Computed values

Within r2SCAN+rVV10, GaGe2Bi (space group I-42d) is found to have a lowest Grüneisen coefficient of Brillouin-zone-centre vibrations with frequencies exceeding 50 cm⁻¹ of -0.26, a Gruneisen parameter of the highest-frequency Gamma-point phonon of 1.63, a Raman pressure coefficient ∂ω/∂p (highest-frequency Raman line) of 7.94 cm⁻¹ per GPa, a slope of wavenumber versus pressure for the highest mode at the Brillouin zone centre of 7.94 cm⁻¹ per GPa, a maximum phonon frequency ω_max at the Gamma point (no NAC) of 268 1/cm and a B (hydrostatic compression) of 55 GPa.